We ran r2SCAN meta-GGA on KEu₂F₈ in No. 12 and found that its plasma frequency is 0.46 eV, its root mean square (RMS) electron velocity on the Fermi surface is 0.34 ×10⁵ m/s, its ρ·λ is 87.2 ×10⁻¹⁶ Ω m², its smallest principal plasma frequency is 0.21 eV, its maximum plasma frequency is 0.69 eV and its ρλ along the most favorable axis is 40.7 ×10⁻¹⁶ Ω m².